First-principles data

formula, system, functional, lattice thermal conductivity along c at 600 K by the Boltzmann equation in r2SCAN [W/(m K)]
zinc blende aluminum antimonide, temperature: 600, r2SCAN+rVV10, 22.90